Simulation summary

## MgB4 (magnesium tetraboride) (Pnma)
AFQMC on cohesion (against r2SCAN) results
cohesive energy correction ΔE_coh from AFQMC: -0.22 eV/atom

## ScAl2CON (R3m)
AFQMC on cohesion (against r2SCAN) results
cohesive energy correction ΔE_coh from AFQMC: -0.04 eV/atom